Within r2SCAN+rVV10, C26H24N2O10S2Zn in P-1 is found to have a mean Bader basin volume V_Bader of N of 12.6 Å³, a mean Bader basin volume V_Bader of H of 5.7 Å³, a mean Bader basin volume V_Bader of Zn of 9.0 Å³, a mean Bader basin volume V_Bader of C of 9.4 Å³, a mean Bader basin volume V_Bader of O of 16.4 Å³ and a mean Bader basin volume V_Bader of S of 17.1 Å³. Within LDA, VS2 in P-6m2 (fixed MoS2 cell) is found to have a calculated bandgap of 0.0 eV. SnIn2Ag9 in P4/mmm was studied in r²SCAN, where its mean Bader basin volume V_Bader of Ag equals 18.3 Å³, its mean Bader basin volume V_Bader of In equals 18.5 Å³ and its mean Bader basin volume V_Bader of Sn equals 20.6 Å³. Within r2SCAN+rVV10, Pnma Co2Si(100) on P-1 HfZrO4(001) [baddeleyite (001)] (remark: this method failed a lab check: work of separation) is found to have an ideal work of separation (W_sep) of 2.25 J m⁻².